Calculated properties

Hf2ZrSiO8 [P-42m]
functional: r2SCAN
median energy of the optical transitions: 9.739 eV

cubic Li9NS3 [Pm-3m]
functional: r2SCAN
median energy of the optical transitions: 7.383 eV

Li4CdN2 [C2/m], +2.4% biaxial strain in the (0001) plane, other dimensions held
functional: HSE06+BSE
median energy of the optical transitions: 4.200 eV

cubic YSeCl [F-43m]
functional: G0W0+BSE
median energy of the optical transitions: 5.700 eV

cubic germanium tetrafluoride (GeF4) [I-43m], at a pressure of 1 GPa
functional: mBJ
median energy of the optical transitions: 17.63 eV

orthorhombic Y2Sc2InN5 [Imm2]
functional: PBEsol
median energy of the optical transitions: 4.361 eV

tetragonal Ga2S2Te [I41md]
functional: LDA
median energy of the optical transitions: 4.898 eV

orthorhombic Sb2TeO6 [Aea2]
functional: r2SCAN
median energy of the optical transitions: 6.719 eV

tetragonal Na2CdSiSe4 [I-42m]
functional: MGGAC
median energy of the optical transitions: 7.046 eV

beta-SnS [Cmcm], +0.8% uniaxial strain along [010]
functional: HSE06
median energy of the optical transitions: 3.287 eV

orthorhombic Ag2AsOF5 [Imm2]
functional: r2SCAN
median energy of the optical transitions: 10.63 eV

cubic MgZnC [F-43m]
functional: r²SCAN0
median energy of the optical transitions: 6.341 eV

tetragonal In4NPAs2 [P-4m2]
functional: TASK
median energy of the optical transitions: 4.285 eV

β-MoSi2 [P6222]
functional: Hartree-Fock
median energy of the optical transitions: 9.837 eV

rhombohedral Na2LiAg3C6 [R32]
functional: PBEsol
remark: doubtful: two programs disagree under PBEsol
median energy of the optical transitions: 5.145 eV

delafossite silver aluminate [R-3m], uniaxial strain ε = -1.5% along [11-20]
functional: r2SCAN
median energy of the optical transitions: 5.381 eV
energy relative to the unstrained cell: 2.442 meV/atom
uniaxial stress, positive in tension: -4.610 GPa